Simulation summary

r2SCAN+D3(BJ) run on HgBe₅S₃Se₃ (P3m1) finished: unit cell volume = 206.9 Å³, number of formula units Z = 1
r2SCAN+U run on Rb₃LiV₂F₉ (C2/m) finished: unit cell volume = 419.4 Å³, number of formula units Z = 2, volume per atom = 13.98 Å³
r2SCAN+rVV10 run on Cs₂AgBiSe₃ (P2₁3) finished: unit cell volume (28 atoms) = 1011 Å³
DFT-PBEsol run on TaRuCN (P3m1) finished: unit cell volume = 49.94 Å³, number of formula units Z = 1, volume per atom = 12.49 Å³
DFT (r2SCAN) run on Mg₃ZnS₄ (Pmn2₁) finished: unit cell volume = 349.3 Å³, number of formula units Z = 2
DFT-PBEsol run on rock-salt GaN (Fm-3m) finished: unit-cell volume = 75.26 Å³, number of atoms in the cell = 8
SG4 run on MgAlGaO₄ (Imma) finished: unit cell volume = 278.8 Å³, number of atoms in the cell = 28
DFT (r2SCAN) run on columbite-type ZrTi₂O₆ finished: volume of the unit cell = 379.4 Å³, number of formula units Z = 4, volume per atom = 10.54 Å³
DFT (LDA) run on C₃H₃BrN₂O₃ (P2₁/m) finished: cell volume V = 257.9 Å³, number of atoms in the cell = 24, volume per atom = 10.75 Å³
DFT-PBEsol run on Zr₂V₃Cu (R3̄m) finished: volume of the conventional unit cell (hexagonal axes) = 283.4 Å³, number of atoms in the cell = 18
revPBE+D3 run on Ba3ZnSb2O9 (P63/mmc) finished: cell volume = 436.8 Å³, number of formula units Z = 2
r2SCAN+rVV10 run on HfSiTe (P4/nmm) finished: unit-cell volume = 132.9 Å³, number of formula units Z = 2
DFT-PBE run on Nb₇Sn (Im3̄m) finished: unit cell volume (Z = 2) = 296.0 Å³
PET-OMAD-S+D3(BJ) (machine-learned potential) run on Sr₃Ca₃As₄Sb₂ (P6̄2m) finished: unit-cell volume = 340.0 Å³, number of atoms in the cell = 12
DFT (r2SCAN) run on La2OTe2 (Pnma) finished: unit-cell volume = 603.0 Å³, number of formula units Z = 4
DFT (r2SCAN) run on Cs₂K₂NiO₄ (Pmmn) finished: unit-cell volume (18 atoms) = 394.6 Å³
DFT-PBEsol run on Ca6STeSe4 (C2/m) finished: conventional cell volume = 617.3 Å³, number of atoms in the cell = 24
DFT (r2SCAN) run on Zr₂TiN (Cmcm) finished: unit cell volume (16 atoms) = 266.1 Å³
DFT (r2SCAN) run on ZnSO₄ (Cmcm) finished: unit cell volume (24 atoms) = 266.2 Å³, volume per atom = 11.09 Å³
DFT (LDA) run on CdZn₃TeSSe₂ (Amm2) finished: conventional cell volume = 383.8 Å³, number of atoms in the cell = 16
r2SCAN+rVV10 run on PbPt(CN)₄ (P2/c) finished: cell volume (Z = 2) = 348.8 Å³
r2SCAN+D3(BJ) run on CdO (Fm3̄m) finished: unit cell volume (8 atoms) = 103.0 Å³, volume per atom = 12.88 Å³
DFT-PBE run on CdIn₂SiO₆ (P4/mmm) finished: unit cell volume (Z = 1) = 122.5 Å³, volume per atom = 12.25 Å³
DFT (r2SCAN) run on RuCoCuAl (P4mm) finished: unit cell volume (Z = 1) = 49.03 Å³, volume per atom = 12.26 Å³
hybrid DFT (HSE06) run on MnAl3Si2As3Se (R3m) finished: volume of the conventional unit cell (hexagonal axes, Z = 3) = 686.7 Å³
DFT-PBE run on SnSiO4 (Pmn21) finished: volume of the conventional unit cell = 122.8 Å³, number of atoms in the cell = 12, volume per atom = 10.23 Å³
DFT (r2SCAN) run on Zr₄GaC₂ (Cmcm) finished: unit cell volume = 461.7 Å³, number of atoms in the cell = 28
HISS run on Cu₂CdTiS₂Se₂ (Fmm2) finished: cell volume V = 697.4 Å³, number of atoms in the cell = 32
PET-MAD-S 1.6 (machine-learned potential) run on CdHg₄Se₂Te₃ (Cm) finished: volume of the unit cell = 662.3 Å³, number of atoms in the cell = 20
DFT (r2SCAN) run on Cs₂Cr₃Te₄ (C2/c) finished: unit cell volume = 1320 Å³, number of atoms in the cell = 36
r2SCAN+rVV10 run on PrInTe₂ (R3̄m) finished: cell volume V (hexagonal axes) = 426.2 Å³, number of atoms in the cell = 12, volume per atom = 35.52 Å³
r2SCAN+rVV10 run on NaTl₂CuTe₂ (Ibam) finished: unit cell volume (Z = 4) = 689.3 Å³, volume per atom = 28.72 Å³